With DFT-r2SCAN, we obtain for a copper interstitial (Cu_{i}) in melt-quenched amorphous Ga40O60 (average over defect sites, E_F − E_VBM = 0 eV, fcc Cu reference) (remark: the same calculation in HSE06 failed its lab check; a learned potential made the glass; only 1 of 6 sites gave a value) a ΔE_f (charge state 0) of 3.63 eV.

Calculations on electrons in the conduction band of Bi2FePdZr2 in I-42d with HSE06+SOC yield a peak thermoelectric power factor per relaxation time at room temperature of 6.5 ×10¹⁰ W/(m K² s), a peak thermoelectric power factor per relaxation time at 600 K of 25 ×10¹⁰ W/(m K² s) and a peak thermoelectric power factor per relaxation time at 900 K of 46 ×10¹⁰ W/(m K² s).